Within r2SCAN, Ba₂Sr₂Cu₃CoO₁₂ [Pm, #6] is found to have a magnetic moment at the Co site of 2.17 μ_B. KLi₂NpBr₆ [R3, #146] was studied in r²SCAN+U, where its magnetic moment at the Np site equals 3.79 μ_B. ScMo₃Fe₈ [P3m1, #156] was studied in r2SCAN, where its magnetic moment at the Sc site equals -0.39 μ_B. Within r2SCAN, FePd₂Pt [P2₁/m, #11] is found to have a magnetic moment at the Fe site of 3.50 μ_B and a magnetic moment at the Pt site of 0.45 μ_B. Within r²SCAN+U, CuNiCoO4 [C2/m] is found to have a magnetic moment at the Cu site of 0.61 μ_B and a magnetic moment at the Ni site of -1.15 μ_B. La₄CuTe₃ [Cmmm, #65] was studied in r²SCAN+rVV10, where its magnetic moment at the Cu site equals 0.09 μ_B. Within r²SCAN+rVV10, Tl₃MnSn₂Te₆ [C2/m, #12] is found to have a magnetic moment at the Mn site of 4.27 μ_B. Within r2SCAN, MgPtNpO6 [P-31c] is found to have a magnetic moment at the Np site of 1.05 μ_B and a magnetic moment at the O site of -0.05 μ_B.